1. CoRhO3 in R-3: r2SCAN unit-cell volume (hexagonal axes, 30 atoms) 284.7 Å³, volume per atom 9.490 Å³
2. MgPd2Ga in Fm-3m, #225: r2SCAN unit-cell volume 238.2 Å³, number of formula units Z 4, volume per atom 14.89 Å³
3. K2SnH6 in P-3m1: OFR2 unit-cell volume (Z = 1) 124.2 Å³
4. La3Y2AlO9 in P3m1, #156: r2SCAN unit-cell volume 213.7 Å³, number of atoms in the cell 15
5. HfTiSi2O8 in P3: r2SCAN unit-cell volume 254.3 Å³, number of formula units Z 1
6. tetragonal perovskite lead titanate: PBEsol unit-cell volume 63.39 Å³, number of formula units Z 1
7. BaGe (barium monogermanide) in Cmcm, #63: PBE unit-cell volume (Z = 4) 270.4 Å³
8. LaGa3Al in I4mm: MACE-MPA-0 (machine-learned potential) unit-cell volume (10 atoms) 207.0 Å³
9. Y3In5 in Cmcm, #63: r2SCAN unit-cell volume (32 atoms) 825.3 Å³, volume per atom 25.79 Å³
10. Ga2Al3PAs4 in R3m, #160: r²SCAN+rVV10 unit-cell volume (hexagonal axes) 664.5 Å³, number of formula units Z 3, volume per atom 22.15 Å³
11. SnGeAs2 in I-42d: r2SCAN (remark: doubtful: it relaxed to a cell whose proportions differ from the given one's by over 8%) unit-cell volume 409.6 Å³, number of formula units Z 4, volume per atom 25.60 Å³
12. CaPd5AlGa in Cmcm, #63: PBEsol unit-cell volume (32 atoms) 494.8 Å³
13. NbVC2 in R3m: PBEsol unit-cell volume (hexagonal axes) 149.1 Å³, number of formula units Z 3, volume per atom 12.42 Å³
14. Ti5Mo2 in I4/mmm, #139: r2SCAN unit-cell volume 234.0 Å³, number of formula units Z 2, volume per atom 16.72 Å³
15. MnFeSn in Pnma, #62: HSE06 unit-cell volume 205.1 Å³, number of formula units Z 4
16. Cu6SnO8 in Fm-3m, #225: r2SCAN unit-cell volume (Z = 4) 766.2 Å³